First-principles data

With r²SCAN, we obtain for Cu7 Si1 [Fm-3m, cubic] a Drude plasma frequency of 6.1 eV, an rms electron speed at EF of 0.88 ×10⁶ m/s, an ω_log of 20 meV, an Allen–Dynes root-mean-square phonon frequency ω2 of 24 meV, an Eliashberg function moment 2∫ω α²F(ω) dω of 110 meV² and an energy below which phonons contribute 50% of the EPC constant λ of 21 meV.
With PBEsol + spin-orbit coupling, we obtain for MnP-type PtGe [Pnma] a Drude plasma frequency of 4.1 eV, an rms electron speed at EF of 0.63 ×10⁶ m/s, a sum of the spin-up and spin-down DOS at the Fermi energy of 0.26 per eV per atom, an electron–phonon coupling constant λ of 0.35, a transport e-ph coupling strength (λtr) of 0.38 and a λtr-weighted median phonon energy of 10 meV.
With PBEsol + spin-orbit coupling, we obtain for tin triphosphide [R-3m, rhombohedral] a ħω_p,a of 3.0 eV and a plasma frequency ωp along c of 4.3 eV.
With r²SCAN, we obtain for Co1 P2 W1 [P63/mmc, hexagonal] a ħω_p,a of 4.1 eV and a plasma frequency ωp along c of 5.2 eV.